Computed values

DFT-PBEsol run on CdGa4P4Se (space group R3m), -1% uniaxial strain along [0001] (remark: doubtful) finished: average ε_∞ = 10.34, n_avg (long-wavelength limit, mean over directions) = 3.216
DFT-r2SCAN run on tetragonal AuCu2SiSe4 (space group I-42m) finished: Fermi-level density of states = 0.77 per eV per atom
r2SCAN+rVV10 run on (101) chalcopyrite In0.5Al0.5As surface, outermost layer a half-occupied layer of As, subsurface In finished: surface energy γ = 1.03 J/m²
DFT-r2SCAN run on triclinic Y2WO12Se3 (space group P-1) finished: average atomic basin volume of yttrium from Bader analysis = 12.2 Å³, average atomic basin volume of tungsten from Bader analysis = 9.3 Å³, average atomic basin volume of selenium from Bader analysis = 13.2 Å³, average atomic basin volume of oxygen from Bader analysis = 13.6 Å³
DFT-r2SCAN run on orthorhombic SnPt5 (space group Cmmm) finished: stiffness coefficient c44 = 63.8 GPa, stiffness coefficient c55 = 71.0 GPa, stiffness coefficient c66 = 71.3 GPa
DFT-HSE06 run on rhombohedral ordered CdSe0.5Te0.5 (space group R3m), +2% uniaxial strain along [0001] finished: theoretical smallest valence-to-conduction band gap at the same k-point = 0.956 eV
DFT-r2SCAN run on orthorhombic Sn7Zn2Ba3 (space group Cmmm) finished: theoretical electronic band gap = 0.00 eV
DFT-HSE06 run on orthorhombic GaZnNa2F8 (space group Cmmm) finished: theoretical direct band gap = 1.72 eV
r2SCAN + SOC run on Zn2Ge3O8 (space group P4332), electrons finished: absolute Seebeck coefficient S(T = 600 K) at doping level N = 1e+18 cm⁻³ = -426 uV/K, absolute Seebeck coefficient S(T = 600 K) at doping level N = 1e+19 cm⁻³ = -233 uV/K, absolute Seebeck coefficient S(T = 600 K) at doping level N = 1e+20 cm⁻³ = -81 uV/K
DFT-r2SCAN run on MgZr2S4 (space group Cmmm) finished: average volume per atom = 19.8 A^3/atom
DFT-r2SCAN run on (001) tetragonal Ag2Ir4Sc5K surface (space group P4/mmm) finished: surface energy γ = 0.09 J/m²
DFT-HSE06 run on monoclinic Sb3O2F5 (space group P2/c) finished: theoretical electronic band gap = 4.91 eV
DFT-r2SCAN run on trigonal ZrLi2N2 (space group P-3m1), at 300 K finished: lattice thermal conductivity κ_L = 13 W/mK, κ_lat without phonon-isotope scattering = 14 W/mK, polycrystalline lattice thermal conductivity (100 nm grain size) = 8.7 W/mK, lattice thermal diffusivity = 4.6 mm²/s, C_V = 2.92 MJ/(m³ K), heat-capacity-weighted anharmonic phonon linewidth as a percentage of frequency = 2.0
DFT-HSE06 run on tetragonal Mn2La2BaO7 (space group I4/mmm) finished: theoretical band gap in one spin channel = 4.59 eV
r2SCAN+D3(BJ) run on triclinic C8H6BrN3O2 (space group P-1) (remark: doubtful: two programs disagree under rVV10) finished: shortest N–neighbor distance in the first coordination shell = 1.042 Å
DFT-r2SCAN run on rhombohedral GaLiSiO4 (space group R3) (remark: without LO-TO splitting) finished: ω_max(Γ) = 1030 cm⁻¹
DFT (LDA) run on cubic CdO (space group Fm-3m) finished: E_form = -1.49 eV/atom; vs expt.: formation enthalpy -258.2 kJ/mol, or -1.338 eV/atom (fcc, 298 K)
PBEsol+SOC run on cubic ScGd3O (space group Pm-3m), -2.4% biaxial strain in the (001) plane (remark: not the ground state) finished: magnetic moment = 4.28 μB per atom
DFT-r2SCAN run on tetragonal Pt5TiP (space group P4/mmm) finished: lattice parameter along the a axis = 3.936 Å, cell length c = 6.880 Å, volumetric mass density = 16.42 g/cm^3, average nearest-neighbour interatomic distance = 2.548 Å, average distance from Ti to its 12 nearest neighbors = 2.787 Å
DFT-r2SCAN run on trigonal Zr3NiS6 (space group P-31c) finished: E_form = -1.57 eV/atom
DFT-HSE06 run on orthorhombic ZnYCsTe3 (space group Cmcm) finished: theoretical largest eigenvalue gap in the neighborhood of the Fermi level = 2.189 eV, theoretical ε(lowest unoccupied) − ε(highest occupied) = 2.189 eV
PET-MAD-S 1.6 (machine-learned potential) run on trigonal Al4In2P3Sb3 (space group P3m1) finished: average volume per atom = 26.4 A^3/atom
DFT-r2SCAN run on monoclinic MnBaSbSe4 (space group P2_1/c) finished: maximum atomic magnetic moment μ_max = 3.76 Bohr magnetons, μ_0M_s = 0.00 T, energetic preference for ferromagnetism over the lowest-lying alternative ordering = -39 meV per magnetic atom
DFT-r2SCAN run on tetragonal Ir2RhYB (space group P4/mmm), 193Ir Mössbauer resonance finished: chemical isomer shift of Ir relative to iridium metal = -0.17 mm/s